First-principles data

At the r2SCAN+rVV10 level, C7H6O2 (P2_1/c, monoclinic) shows an energy above hull of 215 meV/atom, a cohesive energy of 5.17 eV/atom and a density of 1.47 g/cm³.

At the r2SCAN level, Au3YCa (Cmcm, orthorhombic) shows a wavelength (dip in reflectance) of 400 nm and a reflectance (dip in reflectance) of 32 %.

According to r2SCAN, GaPd2Ce (Pnma, orthorhombic) has an electrons per atom (filled shells, Ce 5d) of 2.1, a band centre from the Fermi level (filled shells, Ce 5d) of -2.59 eV, an electrons per atom (filled shells, Ce 4f) of 1.2, a band centre from the Fermi level (filled shells, Ce 4f) of -0.40 eV, an electrons per atom (filled shells, Pd 4d) of 9.2 and a band centre from the Fermi level (filled shells, Pd 4d) of -3.31 eV.

At the HSE06 level, a Na–F defect pair (NaSn–FO) in alpha-stannous oxide shows a binding energy (positive if they attract) (Fermi level at the valence band's top) of 0.54 eV, a binding energy (positive if they attract) (Fermi level at mid-gap) of 0.54 eV, a binding energy (positive if they attract) (Fermi level at the conduction band's bottom) of 0.54 eV and a binding energy (positive if they attract) (between neutral defects) of 1.16 eV.

According to r2SCAN, CuRhLaP2 (I-4m2, tetragonal) has an elastic constant (C11) of 217 GPa, an elastic constant (C12) of 81.9 GPa, an elastic constant (C13) of 91.5 GPa, an elastic constant (C33) of 165 GPa, an elastic constant (C44) of 84.6 GPa and an elastic constant (C66) of 51.5 GPa.

According to r2SCAN with HSE06 band edges, Zn vacancy in Cu2ZnSnS4 (I-4) (in the growth that favours it most) (remark: further charges may be stable) has a formation energy with Fermi level in mid gap of 1.32 eV.

According to LAK, Mo2Nb (Cmmm, orthorhombic) has a density of states within about 0.2 eV of the Fermi level of 0.480 states/eV per atom.

At the r2SCAN level, La3CaSi8 (P-4m2, tetragonal) shows a wavelength (dip in reflectance) of 440 nm and a reflectance (dip in reflectance) of 46 %.

According to r2SCAN, Sc4P3 (R-3m, rhombohedral) has a colour CIELAB (L*) of 63, a colour CIELAB (a*) of 0.00, a colour CIELAB (b*) of -8 and a colour CIELAB (C*) of 8.

At the r2SCAN level, Tm4RhIn (F-43m) shows a colour CIELAB (L*) of 75, a colour CIELAB (a*) of 2, a colour CIELAB (b*) of -7 and a colour CIELAB (C*) of 8.

According to r2SCAN, CuAu2F8 (P21/c) has a shear modulus of 14.8 GPa, a Young's modulus of 38.0 GPa, a Poisson ratio of 0.29, a density of 6.69 g/cm³, a hydrostatic bulk modulus of 24.0 GPa and a universal anisotropy index of 2.6.

At the GFN1-xTB (tight binding) level, Ga5InB2As8 (R3m, rhombohedral) shows a volume of 21 Å³/atom.

According to r2SCAN+rVV10, YB12(111) (Fm-3m) covered by W2C(010) (Pbcn) has a work of separation of 5.10 J/m², a shortest distance across of 1.73 Å and a contact potential of -0.41 eV.

At the HSE06 with spin–orbit coupling level, holes in BaAl(BO3)F2 (P-62c) (remark: The holes are so heavy that they may hop rather than move in bands, which the calculation assumes) shows a Seebeck coefficient at 300 K (doping 1e+18 per cm³) of 806 μV/K, a Seebeck coefficient at 300 K (doping 1e+19 per cm³) of 607 μV/K, a Seebeck coefficient at 300 K (doping 1e+20 per cm³) of 409 μV/K and a Seebeck coefficient at 300 K (doping 1e+21 per cm³) of 210 μV/K.

At the r2SCAN level, Zr2Pd on β-Ga2O3(001) shows an interface energy of -4.75 J/m².

At the EAM (force field) level, CuFe2Zr3 (Cmmm, orthorhombic) shows a bulk modulus of 135 GPa.

According to r2SCAN+rVV10 with HSE06 band edges, Mn on Zn's site in AgZnInSe3 (Cm) has a unpaired electrons (charge 0) of 5.

At the r2SCAN level, CuV3O8 (P-1) (temperature: 300) shows a lattice thermal conductivity along c at 300 K by the Boltzmann equation in r2SCAN of 2.32 W/(m K).

According to r2SCAN, NbTiHf2N (P4/mmm, tetragonal) has a quadrupole coupling size (Ti) of 48.8 MHz, a highest NQR line (Ti) of 10.5 MHz, a field gradient Vzz (Nb) of 1.68 ×10²¹ V/m², a field gradient's asymmetry (Nb) of 0.00, a quadrupole coupling size (Nb) of 13.0 MHz and a highest NQR line (Nb) of 2.17 MHz.

At the rVV10 level, FeNb2TeS5 (Cm) (remark: doubtful) shows a spin polarisation near the Fermi level of -48.51 %.

According to r2SCAN, Na3VO3S (R3c) has a bulk modulus of 40 GPa.

According to r2SCAN, BiZnInF6 (P312) has an electron density of states mass of 9.5 m_e, an effective density of conduction states at 300 K of 7.4e+20 per cm³, a distance to the next conduction band of 0.40 eV, a hole mass of 2.2 m_e, a hole density of states mass of 3.1 m_e and an effective density of valence states at 300 K of 1.4e+20 per cm³.

At the r2SCAN level, Ca2K3H7 (I4/mmm, tetragonal) shows an electron mass (in the ab plane) of 0.57 m_e.

At the HSE06 level, BaZrN2 (P4/nmm) shows an energy of formation of -1.4 eV/atom.